Computed values

r²SCAN+rVV10 with HSE06 band edges gives R3m InSe(0001) on Pnma BiCuS2(100) a valence band step from BiCuS2 to InSe of -0.76 eV.
r²SCAN+rVV10 with HSE06 band edges predicts that F-43m CdTe(110) on F-43m AgI(110) has a valence band step from AgI to CdTe of 0.330 eV and a conduction band step from AgI to CdTe of -0.655 eV.
r²SCAN+rVV10 with HSE06 band edges gives the CeO2(110) (Fm-3m)/ZnSe(110) (F-43m) interface a valence band step from ZnSe to CeO2 of -2.14 eV and a conduction band step from ZnSe to CeO2 of -1.01 eV.
r²SCAN+rVV10 with HSE06 band edges predicts that Pnma MoO3(100) on F-43m YPtSb(110) has a valence band step from YPtSb to MoO3 of -3.33 eV and a conduction band step from YPtSb to MoO3 of -0.77 eV.
r²SCAN+rVV10 with HSE06 band edges gives the Bi2GeTe4(0001) (R-3m)/LaN(100) (Fm-3m) interface a valence band step from LaN to Bi2GeTe4 of -0.16 eV.
r²SCAN+rVV10 with HSE06 band edges predicts that the SrGeO3(10-1) (C2/c)/CdSe(11-20) (P63mc) interface, lattice match 2 has a valence band step from CdSe to SrGeO3 of -2.63 eV and a conduction band step from CdSe to SrGeO3 of 1.19 eV.
r²SCAN+rVV10 with HSE06 band edges predicts that the NaBr(100) (Fm-3m)/As2Te3(100) (C2/m) interface has a valence band step from As2Te3 to NaBr of -2.12 eV and a conduction band step from As2Te3 to NaBr of 2.55 eV.
r²SCAN+rVV10 with HSE06 band edges gives Fm-3m SrF2(110) on P42/mnm SnO2(100) a valence band step from SnO2 to SrF2 of -1.77 eV and a conduction band step from SnO2 to SrF2 of 4.45 eV.
r²SCAN+rVV10 with HSE06 band edges gives the Cu2CdSnTe4(001) (I-42m)/Sr2ZnN2(001) (I4/mmm) interface a valence band step from Sr2ZnN2 to Cu2CdSnTe4 of -0.157 eV and a conduction band step from Sr2ZnN2 to Cu2CdSnTe4 of -1.27 eV.
r²SCAN+rVV10 with HSE06 band edges gives the ZnTe(110) (F-43m)/BN(110) (F-43m) interface a valence band step from BN to ZnTe of 2.21 eV and a conduction band step from BN to ZnTe of -1.55 eV.
r²SCAN+rVV10 with HSE06 band edges gives P-421m BaTe3(100) on P-3m1 ThCu2P2(0001) a valence band step from ThCu2P2 to BaTe3 of -0.939 eV and a conduction band step from ThCu2P2 to BaTe3 of 0.0942 eV.
r²SCAN+rVV10 with HSE06 band edges gives the B6P(10-11) (R-3m)/CrN(100) (Fm-3m) interface a valence band step from CrN to B6P of -0.87 eV and a conduction band step from CrN to B6P of 0.72 eV.
r²SCAN+rVV10 with HSE06 band edges predicts that the AgInTe2(110) (I-42d)/HgCdTe2(112) (P-4m2) [zincblende (110)] interface, lattice match 3 (remark: not checked against measurements) has a valence band step from HgCdTe2 to AgInTe2 of 0.05 eV and a conduction band step from HgCdTe2 to AgInTe2 of 0.41 eV.
r²SCAN+rVV10 with HSE06 band edges gives the Cu3NbS4(110) (P-43m)/CuBSe2(101) (I-42d) interface a valence band step from CuBSe2 to Cu3NbS4 of -0.91 eV and a conduction band step from CuBSe2 to Cu3NbS4 of -0.68 eV.
r²SCAN+rVV10 with HSE06 band edges predicts that the La2Zr2O7(110) (Fd-3m)/CdSe(110) (F-43m) interface has a valence band step from CdSe to La2Zr2O7 of -1.45 eV and a conduction band step from CdSe to La2Zr2O7 of 2.71 eV.
r²SCAN+rVV10 with HSE06 band edges gives the SiGe(110) (F-43m)/KPrTe2(10-14) (R-3m) interface (remark: 4f levels left out) a valence band step from KPrTe2 to SiGe of 0.41 eV and a conduction band step from KPrTe2 to SiGe of -0.18 eV.